Computed values

Sr2YUO6 (#14); r2SCAN+U shifted to the HSE06 gap; static index of refraction (electronic only): 1.93; electronic dielectric constant: 3.74; refractive index at a wavelength of 589 nm: 1.97; birefringence Δn at long wavelengths: 0.016; optical anisotropy Δn (589 nm): 0.017; Abbe number: 39
FeRh2Al8 (Immm); DFT (r2SCAN); average net Bader charge per Fe atom: -1.76 e; average net Bader charge per Rh atom: -4.34 e; average net Bader charge per Al atom: 1.30 e
MoO3-II (P21/m), holes; r2SCAN + spin-orbit coupling; thermoelectric power at 900 K and a carrier density of 1e+18 cm⁻³: 788 uV/K; thermoelectric power at 900 K and a carrier density of 1e+19 cm⁻³: 590 uV/K; thermoelectric power at 900 K and a carrier density of 1e+20 cm⁻³: 392 uV/K; thermoelectric power at 900 K and a carrier density of 1e+21 cm⁻³: 198 uV/K
YSb4Te7 (#164); r2SCAN+rVV10; Im ε_inter at ħω = 3 eV: 21; Im ε_inter at ħω = 5 eV: 4.6
SnAsS3 (R-3); rev-vdW-DF2; directionally averaged hole effective mass (harmonic mean): 0.728 m0
tantalum dioxide (TaO2) (#88); HSE06 + spin-orbit coupling; intrinsic a-axis thermopower at 600 K: -934 uV/K; intrinsic a-axis thermopower at 900 K: -666 uV/K; Sc (undoped, 600 K): -121 uV/K; Sc (undoped, 900 K): -125 uV/K
La2AgSn3 (Fmmm); DFT (r2SCAN); abs. cross section per particle volume (small sphere in water, 400–700 nm): 15 μm²/μm³; abs. cross section per particle volume (small sphere in water, 700–1350 nm): 4.7 μm²/μm³
Y2RuZn2 (#71); DFT (r2SCAN); density of electronic states at εF: 0.61 per eV per atom